We ran r2SCAN meta-GGA on K₃(BF₄)F₂ (Cmc2₁, orthorhombic) and found that its mean Bader basin volume (K) is 20.1 Å³, its mean Bader basin volume (B) is 1.0 Å³ and its mean Bader basin volume (F) is 16.7 Å³.
We ran r2SCAN meta-GGA on Ir₃InAl₂ (P4/mmm, tetragonal) and found that its mean Bader basin volume (Ir) is 21.6 Å³, its mean Bader basin volume (In) is 14.2 Å³ and its mean Bader basin volume (Al) is 4.1 Å³.
When Na₇NbP₄ (Pmn2₁, orthorhombic) is calculated with r2SCAN meta-GGA, the mean Bader basin volume (Na) is 10.3 Å³, the mean Bader basin volume (Nb) is 16.5 Å³ and the mean Bader basin volume (P) is 44.4 Å³.
We ran r2SCAN+U on CsCrPuCl₆ (C2, monoclinic) and found that its mean Bader basin volume (Cs) is 40.0 Å³, its mean Bader basin volume (Cr) is 12.0 Å³, its mean Bader basin volume (Pu) is 20.8 Å³ and its mean Bader basin volume (Cl) is 34.2 Å³.
When C₆H₄BaN₂O₅ (P-1, triclinic) is calculated with r2SCAN+rVV10, the mean Bader basin volume (Ba) is 23.7 Å³, the mean Bader basin volume (C) is 9.0 Å³, the mean Bader basin volume (O) is 15.5 Å³, the mean Bader basin volume (N) is 10.5 Å³ and the mean Bader basin volume (H) is 6.0 Å³.
When Ti₃Ge (Cmcm, orthorhombic) is calculated with r2SCAN meta-GGA, the mean Bader basin volume (Ti) is 13.5 Å³ and the mean Bader basin volume (Ge) is 23.7 Å³.
When Na₂SrI₄ (Imma, orthorhombic) is calculated with r2SCAN+rVV10, the mean Bader basin volume (Na) is 10.7 Å³, the mean Bader basin volume (Sr) is 20.6 Å³ and the mean Bader basin volume (I) is 60.3 Å³.
We ran r2SCAN+U on Mg30FeCrO32 (Pmmm) and found that its mean Bader basin volume (Mg) is 4.5 Å³, its mean Bader basin volume (Fe) is 9.0 Å³, its mean Bader basin volume (Cr) is 9.2 Å³ and its mean Bader basin volume (O) is 14.0 Å³.